First-principles data

Formula; Symmetry; System; Functional; Result
WMo2Al; Ama2; (010) surface, ending in half a plane of Al over WMo; DFT-r2SCAN; surface energy per unit area 3.07 J m-2
Sc2Zn16Si; R3m; -; DFT-r2SCAN; "distance between nearest zinc atoms 2.47 Å; shortest Zn–Si distance 2.49 Å; shortest Sc–Si distance 2.84 Å; shortest Sc–Zn distance 3.02 Å"